First-principles data

crystal; symmetry; functional; plasma frequency along the a axis [eV]; b-axis plasma energy ħω_p [eV]; c-axis plasma energy ħω_p [eV]; highest Drude plasma frequency along any direction [eV]
Ta3Te4; P63/m; r²SCAN+rVV10; 0.63; 0.63; 3.22; 3.22
NaGeS2; R-3m; r²SCAN+rVV10; 4.05; 4.05; 1.76; 4.05
PbBi3; R-3m; r²SCAN+rVV10; 3.99; 3.99; 4.22; 4.22